CsBiSnBr6 (P312) | r2SCAN+rVV10 | mean electron mass 0.86 electron masses